With r2SCAN+U, we obtain for SrAg3Mn4O12 (Im-3) a d ln μ/d ln V of the magnetic moment μ of 0.96 and a bulk modulus of elasticity of 170 GPa.

Calculations on ZnCrSnS4 (Imma) with r2SCAN yield a d ln μ/d ln V of the magnetic moment μ of 0.95 and a bulk modulus of elasticity of 75.4 GPa.

With r2SCAN, we obtain for Pt3CoLa2As4 (P-4m2, no. 115) a d ln μ/d ln V of the magnetic moment μ of 0.70 and a bulk modulus of elasticity of 127 GPa.

Calculations on ZnCoHf2 (P4/mmm, no. 123) with r2SCAN yield a d ln μ/d ln V of the magnetic moment μ of 1.01 and a bulk modulus of elasticity of 134 GPa.

Calculations on FeV3Ta2 (R-3m, no. 166) with r2SCAN yield a d ln μ/d ln V of the magnetic moment μ of 4.35 and a bulk modulus of elasticity of 207 GPa.

Calculations on V8TaZr3 (R3m, no. 160) with r2SCAN yield a d ln μ/d ln V of the magnetic moment μ of 7.52 and a bulk modulus of elasticity of 108 GPa.

Calculations on Sc2HfZn3 (P4/mmm) with r2SCAN yield a d ln μ/d ln V of the magnetic moment μ of 0.00 and a bulk modulus of elasticity of 94.1 GPa.

Calculations on Y3RhSe2 (Immm) with r2SCAN yield a d ln μ/d ln V of the magnetic moment μ of 1.10 and a bulk modulus of elasticity of 75.7 GPa.